Calculations on Rh₃PtAl₄ (P4/mmm) with r²SCAN yield a volume of the unit cell (8 atoms) of 108.1 Å³ and a volume per atom of 13.51 Å³.
With GGA-PBEsol, we obtain for Pd2Ge (I4/mmm) a volume of the unit cell of 96.77 Å³, a number of atoms in the cell of 6 and a volume per atom of 16.13 Å³.
Calculations on perovskite CaTcO₃ with r²SCAN yield a volume of the unit cell of 231.6 Å³ and a number of atoms in the cell of 20.
Calculations on NaLiCd₃O₄ (Cm) with MACE-MPA-0 (machine-learned potential) yield a volume of the unit cell (18 atoms) of 267.8 Å³.
With rev-vdW-DF2, we obtain for cubic GeTe (Fm3̄m) a volume of the unit cell of 214.2 Å³ and a number of formula units Z of 4.
Calculations on Cd2P3I (C2/c) with PET-OMat-S (machine-learned potential) yield a volume of the unit cell of 594.4 Å³, a number of atoms in the cell of 24 and a volume per atom of 24.77 Å³.
Calculations on ScInC (R3̄m) with GGA-PBEsol (remark: doubtful: the cells may differ in a second way, such as a distortion that only some of them made, so their differences needn't come from the stated change) yield a volume of the unit cell (hexagonal axes) of 297.2 Å³, a number of formula units Z of 6 and a volume per atom of 16.51 Å³.
Calculations on Mg₂HfZr₄TiN₈ (I4/mmm) with r²SCAN yield a volume of the unit cell of 361.9 Å³ and a number of formula units Z of 2.
With r2SCAN+rVV10, we obtain for Sn2SbSe6 (P-31m) a volume of the unit cell of 239.4 Å³, a number of atoms in the cell of 9 and a volume per atom of 26.60 Å³.
With r2SCAN+rVV10, we obtain for ZrW₂ (Fd3̄m) a volume of the unit cell of 441.1 Å³ and a number of formula units Z of 8.
With r²SCAN, we obtain for CaOsSi (P4/nmm) a volume of the unit cell (6 atoms) of 121.4 Å³.
Calculations on Hf₄IrNi (F4̄3m) with GGA-PBE yield a volume of the unit cell of 1802 Å³, a number of formula units Z of 16 and a volume per atom of 18.77 Å³.
Calculations on Hf₂Ta₃VC₆ (P3m1) with r2SCAN+SOC yield a volume of the unit cell of 133.9 Å³ and a number of atoms in the cell of 12.
With GGA-PBEsol, we obtain for Ta₃NbN₄O₄ (P1) a volume of the unit cell of 127.0 Å³, a number of formula units Z of 1 and a volume per atom of 10.58 Å³.
Calculations on YSc₂Ga₂N₅ (I4/mmm) with SOGGA11 yield a volume of the unit cell (20 atoms) of 229.1 Å³ and a volume per atom of 11.46 Å³.
Calculations on Ag₂CdSnS₂Se₂ (P1) with PET-MAD-S 1.6 (machine-learned potential) yield a volume of the unit cell (8 atoms) of 209.2 Å³ and a volume per atom of 26.15 Å³.